* WCrPt6 [P4/mmm, no. 123]: DFT (r2SCAN) energy above hull 34 meV/atom, cohesive energy 5.99 eV/atom, states at Fermi level 0.62 per eV per atom, unenhanced Sommerfeld coefficient 11.68 mJ/(mol K²), density 19.27 g/cm³, formation energy with spin-orbit coupling -0.274 eV/atom
* NbFeIrAl [F-43m], (110) surface, 6.4 Å film: PBEsol+DMFT electronic heat capacity coefficient γ 14.680 mJ/(mol K²)
* BaPdGaGe2 [I-4m2, no. 119]: DFT (r2SCAN) energy above hull 76 meV/atom, cohesive energy 3.91 eV/atom, states at Fermi level 0.30 per eV per atom, unenhanced Sommerfeld coefficient 3.55 mJ/(mol K²), density 7.03 g/cm³
* MgAlCrO4 spinel [Imma, no. 74]: r2SCAN+U vibrational entropy (50 K) 1.4 J/(mol K), vibrational entropy (100 K) 10.5 J/(mol K), vibrational entropy (200 K) 46.2 J/(mol K), vibrational entropy (298 K) 86.8 J/(mol K), vibrational entropy (600 K) 185.5 J/(mol K), vibrational entropy (1000 K) 268.8 J/(mol K)
* Ti2Ni8IrPtAl4 [P4/mmm, no. 123]: r2SCAN, harmonic, at constant volume harmonic heat capacity at 298 K by r2SCAN 360 J/(mol K)
* Mg2NiN2 [C2/m, no. 12], biaxially strained by -1.5% in the (001) plane: PBEsol+DMFT electronic heat capacity coefficient γ 0.540 mJ/(mol K²)
* ordered NbW0.5Mo0.5 [C2/m, no. 12]: PBEsol+DMFT electronic heat capacity coefficient γ 3.106 mJ/(mol K²)
* La6Mg5Sb [Cmmm]: DFT (r2SCAN) energy above hull 55 meV/atom, cohesive energy 3.21 eV/atom, states at Fermi level 0.78 per eV per atom, unenhanced Sommerfeld coefficient 22.1 mJ/(mol K²), density 4.77 g/cm³, formation energy with spin-orbit coupling -0.317 eV/atom
* YScS3 [Pnma]: DFT (r2SCAN) vibrational entropy (50 K) 12.0 J/(mol K), vibrational entropy (100 K) 42.0 J/(mol K), vibrational entropy (200 K) 100.5 J/(mol K), vibrational entropy (298 K) 143.5 J/(mol K), vibrational entropy (600 K) 226.5 J/(mol K), vibrational entropy (1000 K) 289.0 J/(mol K)
* Ca2Rh3PdSb4 [P-4m2, no. 115]: DFT (r2SCAN) energy above hull 62 meV/atom, cohesive energy 4.21 eV/atom, states at Fermi level 0.51 per eV per atom, unenhanced Sommerfeld coefficient 12.0 mJ/(mol K²), density 7.54 g/cm³, formation energy with spin-orbit coupling -0.731 eV/atom
* ScZr2Cu3 [P4/mmm, no. 123]: DFT (r2SCAN) energy above hull 37 meV/atom, cohesive energy 4.68 eV/atom, states at Fermi level 0.62 per eV per atom, unenhanced Sommerfeld coefficient 8.82 mJ/(mol K²), density 6.72 g/cm³
* NiNbO4 (100) surface [C2/m, no. 12], 11.4 Å slab: PBEsol+DMFT electronic heat capacity coefficient γ 20.358 mJ/(mol K²)